formula; symmetry; functional; magnetic moment [μB per formula unit]
Ag₃YO; P4/nmm; r2SCAN; 0.00